Simulation summary

With r2SCAN, we obtain for Li2CrN2 (space group P42/nmc) a cell volume V of 94.00 Å³ and a number of formula units Z of 2.

Calculations on ScAgLiAl (space group F-43m) with PBEsol yield a cell volume V (Z = 4) of 263.7 Å³.

With PET-OMat-S (machine-learned potential), we obtain for Co3NiCu8 (space group P-3m1) a cell volume V (Z = 1) of 137.3 Å³.

With r2SCAN, we obtain for LiBe2AlO4 (space group P-3m1) a cell volume V of 59.68 Å³, a number of formula units Z of 1 and a volume per atom of 7.460 Å³.